Computed values

r2SCAN+U predicts that TlMnZrF7 (thallium manganese zirconium fluoride) (Cmcm, No. 63) has a field gradient Vzz (Tl) of -6.79 ×10²¹ V/m², a field gradient's asymmetry (Tl) of 0.69, a field gradient Vzz (Mn) of -1.47 ×10²¹ V/m², a field gradient's asymmetry (Mn) of 0.05, a quadrupole coupling size (Mn) of 11.7 MHz and a highest NQR line (Mn) of 3.52 MHz.

DFT (r2SCAN) predicts that Ga5Bi (Cmmm) has a field gradient Vzz (Bi) of -10.7 ×10²¹ V/m², a field gradient's asymmetry (Bi) of 0.86, a quadrupole coupling size (Bi) of 110 MHz and a highest NQR line (Bi) of 17.1 MHz.

DFT (r2SCAN) predicts that Sr3Co4Ge4 (strontium cobalt germanide) (I-43m, No. 217) has a field gradient Vzz (Sr) of -13.0 ×10²¹ V/m², a field gradient's asymmetry (Sr) of 0.00, a quadrupole coupling size (Sr) of 95.9 MHz, a highest NQR line (Sr) of 16.0 MHz, a field gradient Vzz (Co) of 2.08 ×10²¹ V/m² and a field gradient's asymmetry (Co) of 0.00.

r2SCAN+U gives CaCr2(P2O7)2 (P1) a field gradient Vzz (Ca) of 2.84 ×10²¹ V/m², a field gradient's asymmetry (Ca) of 0.98, a quadrupole coupling size (Ca) of 2.80 MHz and a highest NQR line (Ca) of 0.538 MHz.

DFT (r2SCAN) predicts that Hf5MnFe4 (P4/mmm) has a field gradient Vzz (Mn) of -0.69 ×10²¹ V/m², a field gradient's asymmetry (Mn) of 0.00, a quadrupole coupling size (Mn) of 5.50 MHz and a highest NQR line (Mn) of 1.65 MHz.

r2SCAN+rVV10 gives B2S3 (R-3c) a field gradient Vzz (B) of 2.33 ×10²¹ V/m², a field gradient's asymmetry (B) of 0.00, a quadrupole coupling size (B) of 2.28 MHz, a highest NQR line (B) of 1.14 MHz, a field gradient Vzz (S) of 11.7 ×10²¹ V/m² and a field gradient's asymmetry (S) of 0.12.

DFT (r2SCAN) predicts that Pd6BAs2 (P21/c, No. 14) has a field gradient Vzz (B) of -0.25 ×10²¹ V/m², a field gradient's asymmetry (B) of 0.46, a quadrupole coupling size (B) of 0.246 MHz, a highest NQR line (B) of 0.127 MHz, a field gradient Vzz (As) of -3.08 ×10²¹ V/m² and a field gradient's asymmetry (As) of 0.70.

r2SCAN+rVV10 gives Fr2AgAmCl6 (Fm-3m) a field gradient Vzz (Fr) of -0.45 ×10²¹ V/m², a field gradient's asymmetry (Fr) of 0.06, a field gradient Vzz (Ag) of -0.41 ×10²¹ V/m², a field gradient's asymmetry (Ag) of 0.16, a field gradient Vzz (Cl) of 5.78 ×10²¹ V/m² and a field gradient's asymmetry (Cl) of 0.09.